Simulation summary

Within PET-OMat-S+D3(BJ) (machine-learned potential), LaZnGeI [R-3m] (+3.6% biaxial strain in the (0001) plane) is found to have a volume per atom of 30 Å3/atom. Within PBEsol, Fe₄Hf₃Ta [P4/mmm, no. 123] is found to have a volume per atom of 15 Å3/atom.